Computed values

compound & symmetry & method & crystal density [g cm⁻³] & energy above the convex hull of competing phases [meV atom⁻¹] & atomisation energy per atom [eV per atom] \\
\hline
RbKGe$_{2}$I$_{6}$ & P2$_{1}$, #4 & r²SCAN & 4.29 & 2 & 2.57 \\